Calculated properties

When N on Se's site next to a vacancy of Zn in zinc-blende ZnSe (F-43m) is calculated with r2SCAN (remark: N_Se–v_Zn can rearrange into a lower defect), the metastable E(-1/-2) - E_VBM is 0.41 eV. When La₄Ag₃In₂ (C2/m, No. 12) is calculated with r2SCAN, the elastic stiffness constant C11 is 76.2 GPa, the elastic stiffness constant C12 is 34.2 GPa, the elastic stiffness constant C13 is 33.2 GPa, the elastic stiffness constant C22 is 81.4 GPa, the elastic stiffness constant C23 is 36.9 GPa and the elastic stiffness constant C33 is 72.6 GPa. When VCr₂Mn₃ (P4/mmm, No. 123) is calculated with MACE-MPA-0 (machine-learned potential), the incompressibility is 148 GPa. When TiIr₅Al₄ (P4/mmm, No. 123) is calculated with r2SCAN, the elastic stiffness constant C11 is 459 GPa, the elastic stiffness constant C12 is 124 GPa, the elastic stiffness constant C13 is 177 GPa, the elastic stiffness constant C33 is 383 GPa, the elastic stiffness constant C44 is 126 GPa and the elastic stiffness constant C66 is 127 GPa. We ran r2SCAN+U on SrCoGe₂O₆ (C2/c, No. 15) and found that its effective mass of electrons along the crystallographic c axis is 0.37 m_0, its me* (⊥ bc) is 0.40 m_0 and its electron mass parallel to the b-axis is 0.43 m_0. When Ca8Bi5As (I-4) is calculated with r2SCAN+rVV10, the plasma frequency ωp is 1.90 eV, the rms band velocity at the Fermi level is 2.56 ×10⁵ m/s, the interconnect figure of merit ρλ is 39.3 ×10⁻¹⁶ Ω m², the lowest plasma frequency ωp is 1.82 eV, the maximum plasma frequency is 1.95 eV and the product of bulk resistivity and mean free path (ρ0λ) along the optimal axis is 36.6 ×10⁻¹⁶ Ω m². When Sr₅Sn₂Te₂ (Cmce, No. 64) is calculated with r2SCAN+rVV10, the effective mass of electrons along the crystallographic c axis is 0.65 m_0, the electron mass parallel to the b-axis is 0.77 m_0 and the electron effective mass along a is 2.8 m_0. When Cs₂Te₃ (Cmc2₁, No. 36) is calculated with HSE06 + SOC, the S (undoped, 600 K) is -678 μV K⁻¹ and the S (undoped, 900 K) is -499 μV K⁻¹. We ran HSE06 on LiH2AsO4 (Pna21) and found that its computed minimum vertical gap between the valence and conduction bands is 6.30 eV and its computed fundamental gap including spin–orbit effects is 6.30 eV. When SrRu₂Al₉ (P6/mmm, No. 191) is calculated with r2SCAN, the shear modulus is 41.8 GPa, the elastic modulus is 107 GPa, the Poisson's coefficient ν is 0.28, the crystal density is 3.90 g/cc, the bulk modulus B is 79.1 GPa and the universal anisotropy index A^U is 0.87. We ran r2SCAN on Cu₅AgP (P4/mmm, No. 123) ([110]–[001] shear strain: +6.75%) and found that its computed energy gap is 0.00 eV. When Hf₂Co (Pnma, No. 62) is calculated with r2SCAN, the DOS at EF with SOC is 0.73 per eV per atom and the binding energy per atom relative to free atoms (SOC included) is 5.79 eV atom⁻¹. When Cs2ThTe3 (C2/m) is calculated with r2SCAN+rVV10, the energy above the convex hull is 0.0 meV/atom, the cohesive energy Ec is 4.04 eV atom⁻¹, the crystal density is 5.42 g/cc and the spin-orbit-corrected formation energy per atom is -1.464 eV atom⁻¹. When MnSeS (P3m1, No. 156) (3/3 superlattice) is calculated with rev-vdW-DF2, the formation energy from the elements is -0.57 eV atom⁻¹. When MgLa₃N (Pmmm, No. 47) is calculated with v2-sregTM, the density of states within about 0.2 eV of the Fermi energy is 1.057 states/eV per atom. We ran HSE06 on I substituting for Te (I_Te) (site 1 of 3) in Hg₆SeTe₅ (P2, No. 3) (sublattice concentration 1/10) (remark: doubtful: it includes the strain energy of another functional's geometry) and found that its substitution energy E_sub is 0.36 eV. When Sr3PbNiO6 (R-3c) is calculated with r2SCAN+U, the formation energy from the elements is -2.29 eV atom⁻¹. When Rb₂K₂IrO₄ (C2/m, No. 12) is calculated with r2SCAN, the paramagnetic Curie–Weiss temperature is -11 K. When TiRhIrGa (F4̄3m, No. 216) is calculated with r2SCAN, the interband part of Im ε(ω) at a photon energy of 3 eV is 19 and the interband part of Im ε(ω) at a photon energy of 5 eV is 11. We ran r2SCAN+rVV10 on Ba₄Te₃ (R3̄m, No. 166) and found that its cohesive energy Ec is 4.10 eV atom⁻¹, its crystal density is 4.59 g/cc and its spin-orbit-corrected formation energy per atom is -1.753 eV atom⁻¹. We ran r2SCAN on oxygen in an interstitial site at the Si(001)/C49-TiSi₂(010) interface (1.69·10¹⁴ at./cm²) (remark: another sort of site lies lower; the contact is strongly strained; an idealized interface; this method failed its lab check) and found that its E_seg (from bulk Si) is -0.92 eV, its difference in dopant formation energy, interface minus bulk C49-TiSi₂ is -3.28 eV and its E_seg(from bulk Si) − E_seg(from bulk C49-TiSi₂) is 2.36 eV. When ordered Hf₀.₅Zr₀.₅NbN₂ (P3m1, No. 156) is calculated with BEEF-vdW, the density of states within about 0.4 eV of the Fermi energy is 0.287 states/eV per atom. When a neutral O vacancy in Cd2Ir2O7 (Fd-3m) (O-rich) is calculated with r2SCAN, the ΔEf is 1.61 eV. When NiGeF6 (P-31c) is calculated with HSE06, the computed energy gap is 6.34 eV.